r²SCAN run on tetragonal GaZnSr₂ (space group P4/mmm, No. 123) finished: unit-cell volume (4 atoms) = 117.0 Å³
r²SCAN+rVV10 run on Nb6Pt3CuNi2 (space group C2/m) finished: unit-cell volume = 363.3 Å³, number of atoms in the cell = 24